Calculations on NiCu6Zn [P4/mmm, tetragonal] with r2SCAN yield a formation energy relative to the convex hull of 37 meV per atom, a cohesive energy of 3.71 eV atom⁻¹, a density of states at the Fermi energy of 0.36 per eV per atom, a bare electronic specific heat coefficient γ of 6.72 mJ/(mol K²) and a volumetric mass density of 9.12 g/cm^3.

With r2SCAN, we obtain for La2Al3 [Fdd2, orthorhombic] a formation energy relative to the convex hull of 72 meV per atom, a cohesive energy of 4.17 eV atom⁻¹, a density of states at the Fermi energy of 0.88 per eV per atom, a bare electronic specific heat coefficient γ of 10.35 mJ/(mol K²) and a volumetric mass density of 4.60 g/cm^3.